Calculated properties

Within r²SCAN, a neutral Zr vacancy in L12 ZrIr3 (Pm-3m) (Zr-rich) is found to have an E_f of 6.46 eV.
Within r²SCAN, a neutral Ca vacancy in Ca4Ta2O9 (P-3c1) (site 4d at 1/3 2/3 0.02, Ca-rich) is found to have an E_f of 9.74 eV.
Within r²SCAN, a neutral V_{Co} center in Zr2Co2Au (P4/mbm, No. 127) (pure-element reservoirs, 30-atom supercell) is found to have an E_f of 0.09 eV.
Within r²SCAN+rVV10, a neutral V_{Ge} center in Ge2Te2Se (Cmc21, No. 36) (Ge-rich) is found to have an E_f of 0.66 eV.
Within HSE06, a neutral Cu interstitial in Bi2Se3 (P-1) (30-atom cell, Bi-rich) (remark: doubtful: it includes the strain energy of another functional's geometry) is found to have an E_f of 0.69 eV.
Within HSE06, a neutral V_{Nb} center (site 1 of 2) in Nb2TiSiC4 (P3m1, No. 156) (pure-element reservoirs, 32-atom supercell) (remark: doubtful: it includes the strain energy of another functional's geometry) is found to have an E_f of 4.10 eV.
A neutral V_{Pt} center (site 1 of 5) in Mn3Pt12Sn (P4/mmm, No. 123) (pure-element reservoirs, 32-atom supercell) was studied in PET-OMat-S (machine-learned potential), where its E_f equals 1.60 eV.
A neutral V_{Co} center (site 1 of 4) in TiWCo8Al2 (P3m1, No. 156) (pure-element reservoirs, 36-atom supercell) was studied in r²SCAN, where its E_f equals 1.05 eV.
A neutral V_{Ta} center (site 2 of 2) in MgTa4Rh5 (P4/mmm, No. 123) (pure-element reservoirs, 40-atom supercell) was studied in TM (remark: doubtful: it includes the strain energy of another functional's geometry), where its E_f equals 2.35 eV.
A neutral Cs interstitial in Cs2AsTe3 (P21/c) (24-atom cell, from the pure elements) was studied in HSE06 (remark: doubtful: it includes the strain energy of another functional's geometry), where its E_f equals -0.08 eV.
Within PBEsol, a neutral Zr_{Ag} center in ScZrIrAg (F-43m, No. 216) (pure-element reservoirs, 32-atom supercell) is found to have an E_f of 0.47 eV.
Within PET-OMat-S (machine-learned potential), a neutral Cl_{S} center in Gd2SCl4 (C2/c, No. 15) (pure-element reservoirs, 28-atom supercell) is found to have an E_f of -0.65 eV.
A neutral Sb_{i} center in HfMoSb4 (Cm, No. 8) (pure-element reservoirs, 48-atom supercell) was studied in optB88-vdW (remark: doubtful: it includes the strain energy of another functional's geometry), where its E_f equals 4.90 eV.
Within PBEsol, a neutral In_{As} center (site 3 of 3) in In4AlP2As3 (Imm2, No. 44) (pure-element reservoirs, 30-atom supercell) is found to have an E_f of 2.78 eV.
Within MS-PBEl, a neutral O_{i} center in BaMg3La2 (P4/mmm, No. 123) (pure-element reservoirs, 24-atom supercell) (remark: doubtful: it includes the strain energy of another functional's geometry) is found to have an E_f of -4.81 eV.
A neutral V_{N} center in Ca2InN (Cmcm, No. 63) (N-rich) was studied in r²SCAN, where its E_f equals 1.67 eV.